Computed values

WHfO₅ [C2/m] by PET-OMAD-S (machine-learned potential) => conventional cell volume 392.7 Å³, number of formula units Z 4